A neutral vacant boron site (VB) in Ho₃ReB₇ [Cmcm, No. 63] (site 4c at 0 0.46 0.25, B-rich) was studied in r2SCAN, where its defect formation energy equals 2.13 eV.
A neutral vacant tellurium site (VTe) in PbTb₂Te₄ [P2/m, No. 10] (Te-rich) was studied in r²SCAN+rVV10, where its defect formation energy equals 3.26 eV.
Within SevenNet-0 (machine-learned potential), a neutral In interstitial in In7AlSb8 [Amm2] (32-atom cell, from the pure elements) is found to have a defect formation energy of 1.15 eV.
Within SCAN, a neutral antimony self-interstitial (Sbᵢ) in hexagonal Li₃Sb (under +2.4% of biaxial strain in the (0001) plane, 24-atom cell, Sb-rich) (remark: doubtful: it includes the strain energy of another functional's geometry) is found to have a defect formation energy of 1.17 eV.
Within PBEsol, a neutral oxygen interstitial defect (Oᵢ) in Sn₃GeSi₂ [I4̄m2, No. 119] (30-atom cell, from the pure elements) is found to have a defect formation energy of -2.27 eV.
A neutral Al vacancy in YCuAl [P-62m] (27-atom cell, from the pure elements) was studied in PET-OMAD-S (machine-learned potential), where its defect formation energy equals 1.94 eV.
Within SOGGA, a neutral oxygen interstitial defect (Oᵢ) in Ti₅Co₃ [P6₃/mcm, No. 193] (32-atom cell, Ti-rich) (remark: doubtful: it includes the strain energy of another functional's geometry) is found to have a defect formation energy of -5.87 eV.
Within PET-OMAD-S (machine-learned potential), a neutral Pt vacancy (next to 8 Pt and 4 Ru) in RuPt6Pd [P4/mmm] (32-atom cell, from the pure elements) is found to have a defect formation energy of 1.27 eV.
A neutral Au-on-Nb antisite in NbAu2 [I4/mmm] (27-atom cell, Nb-rich) was studied in OFR2 (remark: doubtful: it includes the strain energy of another functional's geometry), where its defect formation energy equals 1.25 eV.
Within HSE06, a neutral vacant iodine site (VI) (site 1 of 3) in a sheet of HgI₂ (24-atom cell, Hg-rich) (remark: doubtful: it includes the strain energy of another functional's geometry) is found to have a defect formation energy of 1.48 eV.
A neutral chlorine self-interstitial (Clᵢ) in TlHgInCl₆ [P312, No. 149] (27-atom cell, from the pure elements) was studied in HSE06 (remark: doubtful: it includes the strain energy of another functional's geometry), where its defect formation energy equals 1.15 eV.
Within r2SCAN, a neutral vacant selenium site (VSe) in stannite Cu₂ZnGeSe₄ [I4̄2m, No. 121] (Se-rich) is found to have a defect formation energy of 2.20 eV.
Within MACE-MPA-0 (machine-learned potential), a neutral vacant platinum site (VPt) (site 2 of 2) in Pt₄AgZn₅ [P4/mmm, No. 123] (40-atom cell, from the pure elements) is found to have a defect formation energy of 1.18 eV.
Within MACE-MPA-0 (machine-learned potential), a neutral Bi vacancy (10-fold site) in Sr2Bi3 [Pnna] (40-atom cell, Bi-rich) is found to have a defect formation energy of 0.97 eV.
A neutral vacant tungsten site (VW) in monoclinic Y₂WO₆ (W-rich) was studied in r2SCAN, where its defect formation energy equals 14.23 eV.
Within r2SCAN, a neutral iron antisite on the platinum site (FePt) (next to 4 Fe, 4 Ni and 4 Pt) in Fe₂Pt₃Ni₃ [I4₁22, No. 98] (32-atom cell, from the pure elements) is found to have a defect formation energy of 0.32 eV.
Within PBEsol, a neutral tungsten antisite on the molybdenum site (WMo) (site 1 of 2) in TaWMo₂N₄ [C2, No. 5] (24-atom cell, from the pure elements) is found to have a defect formation energy of 0.44 eV.
A neutral Ru vacancy (next to 2 Pt and 10 Ru) in Ru5Pt [P-62m] (36-atom cell, Ru-rich) was studied in r²SCAN+SOC, where its defect formation energy equals 2.13 eV.
A neutral Cl vacancy (site 2 of 2) in Cs4HCl2Br [P2/m] (32-atom cell, from the pure elements) was studied in LDA (remark: doubtful: it includes the strain energy of another functional's geometry), where its defect formation energy equals 4.61 eV.
A neutral N vacancy in V2ZnN [R-3m] (28-atom cell, from the pure elements) was studied in r2SCAN, where its defect formation energy equals 2.98 eV.
Within r²SCAN+U, a neutral vacant manganese site (VMn) in Cs₂MnF₄ [I4/mmm, No. 139] (Mn-rich) is found to have a defect formation energy of 4.55 eV.
Within r²SCAN+rVV10, a neutral Cd vacancy in CdZn4Te4S [Imm2] (Cd-rich) is found to have a defect formation energy of 2.69 eV.
Within HSE06+D3(BJ), a neutral tellurium self-interstitial (Teᵢ) in HfZr₃Se₆Te₂ [P3m1, No. 156] (36-atom cell, from the pure elements) (remark: doubtful: it includes the strain energy of another functional's geometry) is found to have a defect formation energy of 1.96 eV.
Within r2SCAN, a neutral vacant nickel site (VNi) in Sr₂NiGe₂ [C2/m, No. 12] (30-atom cell, from the pure elements) is found to have a defect formation energy of 0.98 eV.
Within r2SCAN, a neutral vacant magnesium site (VMg) in tetragonal Mg₂TiO₄ (site 4a at 0 0.25 0, Mg-rich) is found to have a defect formation energy of 9.33 eV.
Within SevenNet-0 (machine-learned potential), a neutral aluminum antisite on the platinum site (AlPt) in Rh₂PtAl [I4̄m2, No. 119] (32-atom cell, from the pure elements) is found to have a defect formation energy of -1.50 eV.
A neutral vacant molybdenum site (VMo) in MoPt₂ [Cmcm, No. 63] (36-atom cell, Pt-rich) was studied in HSE06 (remark: doubtful: it includes the strain energy of another functional's geometry), where its defect formation energy equals 2.20 eV.
Within r2SCAN, a neutral manganese self-interstitial (Mnᵢ) in Mn [P6₃/mmc, No. 194] (36-atom cell, from the pure elements) (remark: doubtful: the cell, or its vacuum, may be too small for this result) is found to have a defect formation energy of 3.97 eV.
A neutral vacant rhodium site (VRh) in SrRhGa₆ [P4/mmm, No. 123] (32-atom cell, from the pure elements) was studied in LDA (remark: doubtful: it includes the strain energy of another functional's geometry), where its defect formation energy equals 2.40 eV.
Within r²SCAN+U, a neutral vacant calcium site (VCa) in brownmillerite-type Ca₂MnAlO₅ (Ca-rich) is found to have a defect formation energy of 6.54 eV.
Within PBEsol, a neutral vacant aluminum site (VAl) (12-fold site) in LuFe₄Al₈ [I4/mmm, No. 139] (26-atom cell, from the pure elements) is found to have a defect formation energy of 2.72 eV.
A neutral vacant nitrogen site (VN) in Hf₃SnN₂ [P6₃/mmc, No. 194] (36-atom cell, from the pure elements) was studied in PET-OMat-S (machine-learned potential), where its defect formation energy equals 3.40 eV.